Calculated properties

Task: estimate the LDA result for CH₆BF₄N₃ in R3m (P = 2 GPa).
Answer: hole eff. mass (directional harmonic avg.) 3.145 m₀

Task: estimate the r²SCAN result for Al5NP4 in I-4.
Answer: hole eff. mass (directional harmonic avg.) 0.852 m₀

Q: What does r²SCAN give for SrCu₂SiS₄ in P4̄2c?
A: The hole eff. mass (directional harmonic avg.) is 1.558 m₀.

Q: What does MS-PBEl give for Ca₂TlIO₆ in R3 (remark: doubtful)?
A: The hole eff. mass (directional harmonic avg.) is 4.557 m₀.

Task: estimate the r²SCAN result for Ta₂VO₆ in C2/m (remark: doubtful).
Answer: hole eff. mass (directional harmonic avg.) 6.262 m₀

Q: What does r²SCAN give for Ba₃RaF₈ in Pm3̄m?
A: The hole eff. mass (directional harmonic avg.) is 3.036 m₀, the frequency of the highest optical mode at Γ in the computed cell is 317.3 1/cm and the mixing energy relative to RaF₂ and BaF₂ in the Fm3̄m structure is 2.537 meV atom⁻¹.

Task: estimate the PBEsol result for NaGaSiO₄ in I4̄ (remark: doubtful).
Answer: hole eff. mass (directional harmonic avg.) 2.979 m₀

Q: What does r²SCAN give for ScKTe₂ in P4̄2₁m?
A: The hole eff. mass (directional harmonic avg.) is 0.500 m₀.

Task: estimate the PBEsol result for InAlB2N4 in Pm.
Answer: hole eff. mass (directional harmonic avg.) 0.669 m₀, VRH shear modulus G 124.9 GPa, Hill-averaged Young's modulus 318.7 GPa, VRH Poisson's ratio 0.276 and longitudinal acoustic velocity (polycrystalline average) 8.923 km/s

Task: estimate the LDA result for SnC₅Si₂ in I4̄.
Answer: hole eff. mass (directional harmonic avg.) 0.457 m₀

Q: What does PBEsol give for Sr₂MgS₃ in P3̄m1?
A: The hole eff. mass (directional harmonic avg.) is 0.488 m₀, the VRH shear modulus G is 33.60 GPa, the Hill-averaged Young's modulus is 84.83 GPa, the elastic constant C11 is 97.15 GPa and the elastic constant C12 is 40.09 GPa.

Task: estimate the r²SCAN result for InGa₄AlSb₆ in Pmm2.
Answer: hole eff. mass (directional harmonic avg.) 0.080 m₀ and optical transition energy (median) 3.426 eV

Q: What does LDA give for carbon dioxide in Cmce?
A: The hole eff. mass (directional harmonic avg.) is 2.117 m₀.

Q: What does LDA give for MgHgZnS3 in P3m1?
A: The hole eff. mass (directional harmonic avg.) is 0.350 m₀.

Task: estimate the PBEsol result for RbLiBr₂ in Immm (remark: doubtful).
Answer: hole eff. mass (directional harmonic avg.) 1.095 m₀

Task: estimate the HSE06 result for Cs₃KI₄ in Cmmm.
Answer: hole eff. mass (directional harmonic avg.) 1.252 m₀, VRH shear modulus G 4.50 GPa, Hill-averaged Young's modulus 11.58 GPa, frequency of the highest optical mode at Γ in the computed cell 84.48 1/cm, VRH Poisson's ratio 0.288 and longitudinal acoustic velocity (polycrystalline average) 2.081 km/s

Q: What does LDA give for Cd₅ZnS₄Se₂ in Cm?
A: The hole eff. mass (directional harmonic avg.) is 0.221 m₀.

Q: What does PBEsol give for ilmenite-type zinc metatitanate (-0.5% [0001] uniaxial strain)?
A: The hole eff. mass (directional harmonic avg.) is 1.407 m₀, the strain energy E_s is 0.221 meV atom⁻¹ and the σ_uniaxial (tensile > 0) is -1.035 GPa.

Task: estimate the HSE06 result for BeHg₃S₄ in P4̄3m.
Answer: hole eff. mass (directional harmonic avg.) 0.866 m₀

Task: estimate the PBEsol result for LuTiSbO₆ in P312 (remark: doubtful).
Answer: hole eff. mass (directional harmonic avg.) 2.355 m₀

Q: What does r2SCAN+D3(BJ) give for MgHgO2 in R-3m?
A: The hole eff. mass (directional harmonic avg.) is 1.324 m₀.

Task: estimate the mBJ result for trimagnesium diarsenide in C2/m.
Answer: hole eff. mass (directional harmonic avg.) 0.434 m₀

Task: estimate the PBEsol result for BaSrPH in P6₃mc (remark: doubtful).
Answer: hole eff. mass (directional harmonic avg.) 1.526 m₀

Q: What does PBEsol give for SnSi3Se8 in C2?
A: The hole eff. mass (directional harmonic avg.) is 0.514 m₀, the VRH shear modulus G is 12.29 GPa, the Hill-averaged Young's modulus is 30.53 GPa, the frequency of the highest optical mode at Γ in the computed cell is 445.5 1/cm, the VRH Poisson's ratio is 0.242 and the longitudinal acoustic velocity (polycrystalline average) is 2.898 km/s.

Q: What does rVV10 give for C₇H₆N₄Se in P1̄ (remark: doubtful)?
A: The hole eff. mass (directional harmonic avg.) is 2.232 m₀.

Task: estimate the PBEsol result for Sr₄TiGeO₈ in Cmmm (using the Sr₄SiGeO₈ cell parameters) (remark: doubtful).
Answer: hole eff. mass (directional harmonic avg.) 1.347 m₀

Q: What does TASK give for 8H-carborundum (biaxially strained by -2.4% in the (112̄0) plane, cell otherwise fixed)?
A: The hole eff. mass (directional harmonic avg.) is 0.542 m₀.
Experimentally, unstrained SiC (phase not stated) has a hole mass of 1 m_e.

Task: estimate the LAK result for LiNbTe₂ in P6₃/mmc.
Answer: hole eff. mass (directional harmonic avg.) 0.795 m₀

Task: estimate the r²SCAN result for La2AgAuO6 in Pm.
Answer: hole eff. mass (directional harmonic avg.) 2.371 m₀, frequency of the highest optical mode at Γ in the computed cell 646.4 1/cm and mixing energy relative to LaAuO₃ and LaAgO₃ in the Ama2 structure -2.788 meV atom⁻¹

Task: estimate the r²SCAN result for Cd₂MnSe₃ in P6₃mc (remark: not the ground state).
Answer: hole eff. mass (directional harmonic avg.) 0.303 m₀ and largest local magnetic moment (spin contribution) 4.512 Bohr magnetons

Task: estimate the r2SCAN+D3(BJ) result for ScAgS₂ in R3̄m.
Answer: hole eff. mass (directional harmonic avg.) 0.474 m₀

Q: What does PBEsol give for Cd₆MgZnS₈ in Pm?
A: The hole eff. mass (directional harmonic avg.) is 0.345 m₀ and the mixing energy relative to Cd₃ZnS₄ and Cd₃MgS₄ in the R3m structure is -0.251 meV atom⁻¹.